DFT-PBE gives tetragonal Na$_3$Cl$_2$Br (I4/mmm) a volume of the conventional unit cell (12 atoms) of 294.1 Å³.
PET-MAD-S 1.6 (machine-learned potential) predicts that orthorhombic Sn$_2$CuAg$_5$ (Pmm2) has a volume of the conventional unit cell (8 atoms) of 144.7 Å³.
vdW-DF2 predicts that tetragonal Ag$_2$MgGeS$_4$ (I$\bar{4}$2m) has a volume of the conventional unit cell of 402.1 Å³ and a number of atoms in the cell of 16.
PET-OMAD-S (machine-learned potential) gives rhombohedral PbSnSi$_2$S$_6$ (R3) a volume of the conventional unit cell (hexagonal axes, 30 atoms) of 790.6 Å³.
DFT-HSE06 gives trigonal Pb$_2$GeSi$_9$ (P3m1) a volume of the conventional unit cell of 275.8 Å³, a number of formula units Z of 1 and a volume per atom of 22.98 Å³.
DFT-PBEsol predicts that orthorhombic CuCoSi$_2$ (Pmc2$_1$) has a volume of the conventional unit cell of 97.26 Å³, a number of atoms in the cell of 8 and a volume per atom of 12.16 Å³.
DFT (LDA) predicts that CuSbSn (P4/nmm) has a volume of the conventional unit cell of 131.5 Å³, a number of atoms in the cell of 6 and a volume per atom of 21.91 Å³.
PET-OMat-S (machine-learned potential) predicts that rhombohedral AuBa$_2$As (R3m) has a volume of the conventional unit cell (hexagonal axes) of 473.3 Å³ and a number of atoms in the cell of 12.
HSEsol predicts that triclinic BeMg$_{15}$Ge$_{16}$Sb$_{31}$P (P1) has a volume of the conventional unit cell (64 atoms) of 1910 Å³.
MACE-MPA-0 (machine-learned potential) predicts that rhombohedral FeCr$_3$Nb$_2$ (R$\bar{3}$m) has a volume of the conventional unit cell (hexagonal axes) of 249.7 Å³ and a number of formula units Z of 3.
r²SCAN+rVV10 predicts that triclinic Sn$_3$ZnCuP$_5$ (P1) has a volume of the conventional unit cell (Z = 1) of 224.0 Å³.
DFT-r2SCAN predicts that orthorhombic Be$_2$Nb$_3$B$_2$ (Immm) has a volume of the conventional unit cell of 159.0 Å³, a number of formula units Z of 2 and a volume per atom of 11.36 Å³.
LAK predicts that tetragonal Ag$_2$Gd (I4/mmm) has a volume of the conventional unit cell of 142.0 Å³, a number of atoms in the cell of 6 and a volume per atom of 23.66 Å³.
r²SCANh predicts that orthorhombic CrCl$_2$ (Pnnm) has a volume of the conventional unit cell of 140.3 Å³, a number of formula units Z of 2 and a volume per atom of 23.38 Å³.
DFT-r2SCAN predicts that HfTa3Ni2 (P6/mmm) has a volume of the conventional unit cell of 105.6 Å³, a number of formula units Z of 1 and a volume per atom of 17.60 Å³.
rigid-ion Morse (force field) predicts that monoclinic GeSi$_3$O$_8$ (C2) has a volume of the conventional unit cell of 347.6 Å³ and a number of atoms in the cell of 24.
DFT-r2SCAN predicts that triclinic Al$_2$Fe$_3$Si$_3$ (P$\bar{1}$) has a volume of the conventional unit cell (Z = 2) of 191.4 Å³.
PET-MAD-S 1.6+D3(BJ) (machine-learned potential) predicts that orthorhombic Cl$_3$F (Cmc2$_1$) has a volume of the conventional unit cell (16 atoms) of 382.2 Å³ and a volume per atom of 23.89 Å³.
DFT (LDA) predicts that hexagonal In$_3$AgIrTi$_3$ (P$\bar{6}$) has a volume of the conventional unit cell (Z = 1) of 140.2 Å³.
DFT-r2SCAN gives tetragonal HfTi$_4$C$_4$ (I4/m) a volume of the conventional unit cell (Z = 2) of 212.4 Å³.
r²SCAN+rVV10 gives tetragonal In$_4$K$_5$Br$_9$ (I4/mmm) a volume of the conventional unit cell of 1259 Å³, a number of atoms in the cell of 36 and a volume per atom of 34.96 Å³.
DFT-r2SCAN gives VCrAlC (P63mc) a volume of the conventional unit cell (Z = 2) of 93.36 Å³.
PW91 predicts that NiPtAl (I4mm) has a volume of the conventional unit cell (Z = 2) of 79.87 Å³ and a volume per atom of 13.31 Å³.
r²SCAN+rVV10 gives triclinic Na$_7$Ge$_3$Se$_7$ (P$\bar{1}$) a volume of the conventional unit cell (34 atoms) of 842.5 Å³.